Nb4GaC3 (#194), (0001) biaxial strain, ε = +1.6% | r2SCAN | V/N 13.1 Å³/atom
BaSr2FeO5 (#71) | r²SCAN+U | V/N 14.9 Å³/atom